DFT results

1. TlNiInI6 (P-1): r²SCAN+U volume of the unit cell (Z = 8) 3195 Å³, volume per atom 44.38 Å³
2. monoclinic TlLaP2Se6 (P21): r²SCAN+rVV10 volume of the unit cell 538.2 Å³, number of atoms in the cell 20, volume per atom 26.91 Å³
3. rhombohedral Hg2Mg3Se5 (R3m): PBEsol volume of the unit cell (hexagonal axes) 819.3 Å³, number of formula units Z 3, volume per atom 27.31 Å³
4. orthorhombic Fe6NiRh5 (Immm): r2SCAN volume of the unit cell 314.6 Å³, number of formula units Z 2, volume per atom 13.11 Å³
5. triclinic C11H9BrCl2O2 (P-1): r²SCAN+rVV10 volume of the unit cell (Z = 2) 571.5 Å³, volume per atom 11.43 Å³
6. cubic barium fluoride: HSE06 volume of the unit cell (Z = 4) 239.3 Å³
7. cubic VFeSb (F-43m): AM05 volume of the unit cell 186.4 Å³, number of formula units Z 4
8. monoclinic Ga3AlP2As2 (Pm): PET-OMAD-S+D3(BJ) (machine-learned potential) volume of the unit cell (8 atoms) 166.4 Å³
9. orthorhombic Co2NiSi6 (Immm): MACE-MPA-0 (machine-learned potential) volume of the unit cell (18 atoms) 235.3 Å³
10. cubic Eu6Co6P17 (I-43m): PBE+U volume of the unit cell 1082 Å³, number of formula units Z 2
11. orthorhombic K8P2S (Immm): r²SCAN+rVV10 volume of the unit cell 688.2 Å³, number of atoms in the cell 22
12. Ba12TiO8(O2)6 (I4/mmm): r2SCAN volume of the unit cell 1166 Å³, number of atoms in the cell 66, volume per atom 17.66 Å³
13. tetragonal CaScHf2ON3 (P4/nmm): r2SCAN volume of the unit cell (16 atoms) 191.2 Å³, volume per atom 11.95 Å³
14. B2 CoFe: EAM (force field) volume of the unit cell 22.75 Å³, number of atoms in the cell 2, volume per atom 11.38 Å³
15. alpha-bismuth oxide: rev-vdW-DF2 volume of the unit cell 332.6 Å³, number of formula units Z 4
16. Sc3GaO4 (R-3): r2SCAN volume of the unit cell (hexagonal axes, 216 atoms) 2825 Å³
17. orthorhombic AuB (Fmmm): MACE-MPA-0 (machine-learned potential) (remark: doubtful: it relaxed to a cell whose proportions differ from the given one's by over 8%) volume of the unit cell (Z = 8) 234.2 Å³
18. rhombohedral chromium germanium telluride (CrGeTe3) (R-3): r²SCAN+rVV10 volume of the unit cell (hexagonal axes) 850.2 Å³, number of atoms in the cell 30, volume per atom 28.34 Å³
19. hexagonal ordered Hf0.5Zr0.5N (P-6m2): PBE volume of the unit cell 47.72 Å³, number of atoms in the cell 4
20. CsHf2Cl9 (P2/c): r²SCAN+rVV10 volume of the unit cell (Z = 2) 680.4 Å³
21. trigonal LiYZnAs2 (P3m1): r2SCAN volume of the unit cell 101.0 Å³, number of atoms in the cell 5
22. orthorhombic In4PAs2Sb (Amm2): PBE+D3(BJ) volume of the unit cell 469.7 Å³, number of formula units Z 2, volume per atom 29.35 Å³
23. trigonal BaHg2CTe (P3m1): LDA volume of the unit cell 124.9 Å³, number of atoms in the cell 5
24. orthorhombic Ca2MnO3 (Immm): BLYP volume of the unit cell (Z = 2) 162.0 Å³, volume per atom 13.50 Å³
25. tetragonal MnCoAl2 (P4/mmm): r2SCAN volume of the unit cell 49.56 Å³, number of formula units Z 1
26. tetragonal CuMg4O5 (I4/m): r²SCAN+U volume of the unit cell 186.2 Å³, number of atoms in the cell 20
27. trigonal ReZr2S2Se4 (P3m1): r²SCAN+rVV10 volume of the unit cell 212.0 Å³, number of formula units Z 1, volume per atom 23.56 Å³
28. hexagonal GdAl3O6 (P63/m): PBE volume of the unit cell 213.4 Å³, number of atoms in the cell 20, volume per atom 10.67 Å³
29. rhombohedral Cu2Mn4TeSe6S (R-3m): r2SCAN volume of the unit cell (hexagonal axes) 1736 Å³, number of atoms in the cell 84, volume per atom 20.67 Å³
30. rhombohedral B6C (R-3m): PET-OMat-S (machine-learned potential) volume of the unit cell (hexagonal axes) 326.6 Å³, number of atoms in the cell 42
31. tetragonal HfPdCuSn2 (I-4m2): r²SCAN+SOC volume of the unit cell (10 atoms) 192.4 Å³
32. triclinic Ga6AlBN4As4 (P1): r2SCAN volume of the unit cell (Z = 1) 248.8 Å³